SrMnS2O8 (R-3), (10-11) surface, terminated by O over half a layer of Mn and O | r2SCAN+U | local magnetic moment of the topmost Mn atoms: 4.16 μ_B